Crystal & Space group & Method & μ$_h$ (strain-plane average, 300 K) [cm²/Vs] & μ$_p$ normal to the strained plane at 300 K [cm²/Vs] \\
\hline
AlSiS & R-3m & PBEsol on HSE06 bands with spin–orbit coupling & 144.3 & 0.000 \\